First-principles data

At the DFT-HSE06 level, Mg substituting for Ga in Ga₄SbAs₃ [P4̄3m] shows a transition level above valence band (0/-1) of 0.03 eV and a transition level below conduction band (0/-1) of 0.81 eV.
At the r²SCAN with HSE06 band edges level, a B-site vacancy in NaPbB₅O₉ [P2₁/c] (reduced coordinates (0.41, 0.56, 0.13), position 4e) shows a transition level above valence band (+2/+1) of 0.46 eV, a transition level below conduction band (+2/+1) of 5.48 eV, a transition level above valence band (+1/0) of 1.96 eV, a transition level below conduction band (+1/0) of 3.99 eV, a transition level above valence band (0/-1) of 2.21 eV and a transition level below conduction band (0/-1) of 3.74 eV.
According to r²SCAN with HSE06 band edges, Ag substituting for Zr in monoclinic zirconium(IV) oxide [P2₁/c] has a transition level above valence band (-1/-2) of 2.26 eV and a transition level below conduction band (-1/-2) of 2.95 eV.
According to DFT-HSE06, a native S interstitial in calcium aluminum sulfide CaAl₄S₇ [Pmn2₁] has a transition level above valence band (+2/0) of 1.34 eV, a transition level below conduction band (+2/0) of 3.18 eV, a transition level above valence band (0/-2) of 2.67 eV and a transition level below conduction band (0/-2) of 1.85 eV.
At the DFT-r2SCAN level, a Ga-site vacancy in amorphous Ga₄₀O₆₀ (⟨…⟩ over sites) (remark: the same calculation in HSE06 failed its lab check; a learned potential made the glass) shows a transition level above valence band (-1/-2) of 1.32 eV, a transition level above valence band (-2/-3) of 1.19 eV and a transition level above valence band (-1/-3) of 1.26 eV.
At the DFT-HSE06 level, a N-site vacancy in K-phase YSiO₂N [C2/c] (site (0.1, 0.34, 0.12), multiplicity 8, Wyckoff letter f) (remark: By its imaginary polar vibration the perfect crystal would distort at 0 K, and these numbers are for the undistorted form) shows a transition level above valence band (+3/+1) of 1.39 eV, a transition level below conduction band (+3/+1) of 4.38 eV, a transition level above valence band (+1/-1) of 4.74 eV and a transition level below conduction band (+1/-1) of 1.03 eV.
At the r²SCAN with HSE06 band edges level, a Mg-on-Zn antisite in magnesium mercury zinc sulfide Mg₂HgZnS₄ [I4̄2m] (remark: further charges may be stable) shows a transition level above valence band (+2/0) of 0.09 eV and a transition level below conduction band (+2/0) of 2.70 eV.
At the r²SCAN with HSE06 band edges level, a Ti-on-Zn antisite in hexagonal zinc metatitanate (remark: further charges may be stable) shows a transition level above valence band (+2/+1) of 3.56 eV, a transition level below conduction band (+2/+1) of 1.21 eV, a transition level above valence band (+1/0) of 3.94 eV and a transition level below conduction band (+1/0) of 0.83 eV.
At the DFT-HSE06 level, P vacancy in Be2Ge2AsP3 [C2] (site 2b at 0 0.78 0.5) shows a transition level above valence band (+1/0) of 0.64 eV, a transition level below conduction band (+1/0) of 0.84 eV, a transition level above valence band (0/-1) of 0.99 eV and a transition level below conduction band (0/-1) of 0.49 eV.
At the r²SCAN with HSE06 band edges level, a H-site vacancy in barium gallium tin hydride BaGaSnH [P3m1] shows a transition level above valence band (+1/0) of 0.36 eV, a transition level below conduction band (+1/0) of 0.46 eV, a transition level above valence band (0/-1) of 0.58 eV and a transition level below conduction band (0/-1) of 0.24 eV.
At the r²SCAN with HSE06 band edges level, a Ge-on-Zn antisite in kesterite Ag₂ZnGeSe₄ (remark: further charges may be stable) shows a transition level above valence band (+2/0) of 0.62 eV and a transition level below conduction band (+2/0) of 0.64 eV.
According to DFT-HSE06, Ru vacancy in RuP3 [P-1] (site 2i at 0.27 0.07 0.63) (remark: further charges may be stable) has a transition level above valence band (+1/-1) of 0.72 eV, a transition level below conduction band (+1/-1) of 1.20 eV, a transition level above valence band (-1/-2) of 1.47 eV and a transition level below conduction band (-1/-2) of 0.46 eV.
According to DFT-r2SCAN, Y substituting for Hf neighboring Y substituting for Hf in monoclinic hafnium(IV) oxide has a transition level above valence band (-1/-2) of 0.24 eV.
According to DD-RSH-CAM, As substituting for S in yttrium thiophosphate (YPS₄) [I4₁/acd] (32g (0.09, 0.11, 0.0)) has a transition level above valence band (+3/+1) of 0.50 eV, a transition level below conduction band (+3/+1) of 3.25 eV, a transition level above valence band (+1/-1) of 2.02 eV and a transition level below conduction band (+1/-1) of 1.73 eV.
At the r²SCAN with HSE06 band edges level, F on S's site in Zn4BeS5 [I-4m2] (site 2c at 0 0.5 0.25) shows a transition level above valence band (+1/-1) of 2.49 eV and a transition level below conduction band (+1/-1) of 1.27 eV.
According to DFT-HSE06, Al on Sb's site in Sb2S3 [P-1] (remark: further charges may be stable) has a transition level above valence band (0/-1) of 1.56 eV, a transition level below conduction band (0/-1) of 0.88 eV, a transition level above valence band (-1/-2) of 2.42 eV and a transition level below conduction band (-1/-2) of 0.02 eV.
At the r²SCAN with HSE06 band edges level, H at an interstitial site in lanthanum zinc platinum oxide La₂ZnPtO₆ [P2₁/c] shows a transition level above valence band (+1/-1) of 2.35 eV and a transition level below conduction band (+1/-1) of 0.99 eV.
At the r²SCAN with HSE06 band edges level, F substituting for Se in cadmium zinc selenide CdZn₄Se₅ [R3m] (Wyckoff site 3a, x = 0, y = 0, z = 0.64) (remark: further charges may be stable) shows a transition level above valence band (+1/-1) of 1.14 eV and a transition level below conduction band (+1/-1) of 0.77 eV.
At the DFT-r2SCAN level, a vacancy of Hf next to a vacancy of O in HfSiO4 [I41/amd] (remark: v_Hf–v_O(-4) may not be converged) shows a transition level above valence band (-3/-4) of 4.00 eV.
According to PBE0, As on Si's site next to a vacancy of O in α-quartz SiO2 [P3221] (remark: the host may rearrange around As_Si–v_O(+2); As_Si–v_O(+2) may not be converged; the host may rearrange around As_Si–v_O(+1)) has a transition level above valence band (+2/+1) of 0.87 eV.
At the r²SCAN with HSE06 band edges level, a Sc-on-W antisite in orthorhombic scandium tungstate (Wyckoff position 8d at (0.14, 0.4, 0.38)) (remark: further charges may be stable) shows a transition level above valence band (+2/+1) of 2.08 eV, a transition level below conduction band (+2/+1) of 3.67 eV, a transition level above valence band (+1/0) of 2.15 eV, a transition level below conduction band (+1/0) of 3.60 eV, a transition level above valence band (0/-1) of 3.05 eV and a transition level below conduction band (0/-1) of 2.70 eV.
At the r²SCAN with HSE06 band edges level, Sb on Ge's site in TiGeO4 [P21/c] (remark: further charges may be stable) shows a transition level above valence band (+1/0) of 3.02 eV and a transition level below conduction band (+1/0) of 0.21 eV.
At the r²SCAN with HSE06 band edges level, Nb substituting for W in SrWON₂ [P1] (Wyckoff site 1a, x = 0.64, y = 0.62, z = 0.11) shows a transition level above valence band (0/-1) of 0.01 eV and a transition level below conduction band (0/-1) of 1.40 eV.
According to DFT-HSE06, Ga substituting for Al neighboring a N-site vacancy in wurtzite aluminium nitride [P6₃mc] has a transition level above valence band (0/-1) of 4.50 eV, a transition level below conduction band (0/-1) of 1.10 eV, a transition level above valence band (-1/-2) of 5.21 eV and a transition level below conduction band (-1/-2) of 0.39 eV.